Computed values

* NbRuRhGa (#216): r2SCAN number of electrons in occupied 4s states per Ga atom 1.1, mean energy of the filled gallium 4s states measured from the Fermi level -8.03 eV, number of electrons in occupied 4p states per Ga atom 2.3, mean energy of the filled gallium 4p states measured from the Fermi level -4.32 eV
* AgMg2InSe4 (#121), indium-on-magnesium antisite, at the chemical potential limit most favorable to the defect: r²SCAN+rVV10 with HSE06 band edges (remark: further charges may be stable) energy of formation for net charge +1 with the electron chemical potential at the VBM -1.16 eV, energy of formation for net charge -1 with the electron chemical potential at the VBM 3.51 eV
* a-As0.31Se0.69: r²SCAN+rVV10 (remark: a learned potential made the glass) mean Born effective charge of arsenic 1.81 e, mean Born effective charge of selenium -0.81 e
* TiNbIn (#12): r2SCAN formation enthalpy -0.15 eV/atom